## tetragonal B4C2La [P4/mmm]
LDA results
unit cell volume: 63.75 Å³
number of formula units Z: 1

## cubic F6GeIn2 [Fm-3m]
r²SCAN results
unit cell volume (36 atoms): 618.1 Å³

## monoclinic Ge2InSb3Se4Te4 [Cm]
PBEsol results
volume of the conventional unit cell: 787.2 Å³
number of formula units Z: 2
volume per atom: 28.12 Å³

## A15 V3Pt [Pm-3n]
LDA results
cell volume: 105.3 Å³
number of atoms in the cell: 8

## BaPtCdSn2 [Imm2]
MACE-MPA-0 (machine-learned potential) results
conventional cell volume: 276.3 Å³
number of formula units Z: 2

## double perovskite AlCa2NbO6
r²SCAN results
unit-cell volume: 221.2 Å³
number of formula units Z: 2

## orthorhombic MoN3VZr [Imm2]
PBEsol results
unit cell volume (12 atoms): 124.2 Å³

## L21 Fe2GeTi
LDA results
cell volume V (16 atoms): 181.8 Å³